First-principles data

bixbyite indium oxide, diffusion of interstitial Be, q=+2 by CCSD(T) embedded in RPA+ (remark: this method missed its lab check) => three-dimensional diffusion barrier 1.76 eV
FePd5As (P4/mmm) by DFT (r2SCAN) => net magnetization 0.00 μB/atom
Cd3 Mg2 Se5 (#119) by DFT (r2SCAN) => calculated E_g (direct) 1.80 eV
W2C (Pbcn), dilute Co solute by DFT (r2SCAN) (remark: it replaces W; with a chemical potential of 0.0 eV for the replaced atom) => heat of solution with respect to the pure elemental solute 1.00 eV